Sr₂CoTaO₆ in Fm-3m, cubic, native oxygen interstitial (Oᵢ) by r2SCAN with HSE06 band edges (remark: further charges may be stable) → 0–0 transition energy for hole capture starting from charge state -1 2.99 eV, relaxation energy for hole capture in charge state -1 1.55 eV, luminescence band maximum for radiative capture of a hole by the defect with charge -1 1.44 eV, emission FWHM at room temperature for hole capture in charge state -1 0.70 eV
La2WO6 in Pmn21, neutral La vacancy, site 2a at 0 0.04 0, La-rich by r²SCAN → defect formation enthalpy ΔH_f 11.7 eV
Sc₆MoO₁₂ in R-3, rhombohedral, substitutional tin on the scandium site (Sn_Sc), 1 in 18 by HSE → theoretical widest gap in the density of states around E_F 2.078 eV, theoretical energy of the lowest unoccupied state relative to the highest occupied state 1.743 eV, M_tot per cell 1 μB, largest atomic spin magnetic moment 0.594 μB
Tl2InAlTe4 in C2 by r2SCAN+rVV10 → formation energy relative to the convex hull 79 meV/atom, cohesive energy E_c 3.07 eV/atom, density 6.22 g/cc, ΔH_f (incl. SOC) -0.397 eV/atom
ZrTi₂Se₆ in C2/m, monoclinic, two-dimensional structure, 2 layers by r2SCAN+D3(BJ)-ATM → surface electron affinity 5.5 eV
Sc₈Ge₃PS₄ in R-3m, rhombohedral by r²SCAN → ε″ (interband, 0.5 eV) 8.9, ε″ (interband, 0.75 eV) 10, ε″ (interband, 1 eV) 9.5, ε″ (interband, 1.25 eV) 13, ε″ (interband, 1.5 eV) 14, ε″ (interband, 2 eV) 14
CrPd6Au2 in P42/mnm by r²SCAN → chromium 3d occupation number per atom 4.8, normalized first moment of the occupied Cr 3d projected density of states about E_F -1.67 eV, palladium 4d occupation number per atom 9.3, normalized first moment of the occupied Pd 4d projected density of states about E_F -2.38 eV, gold 5d occupation number per atom 9.7, normalized first moment of the occupied Au 5d projected density of states about E_F -4.28 eV
double perovskite Sr₂CeIrO₆ by r²SCAN → saturation magnetization 0.083 T, degree of spin polarisation at the Fermi energy -100 %